Computed values

ordered In0.75Ga0.25Te (I-42m) by G₀W₀@HSE06 with spin-orbit coupling → signed inversion gap at the G0W0 level (negative when bands are inverted) 1.73 eV, G₀W₀ margin of the topological class 1.73 eV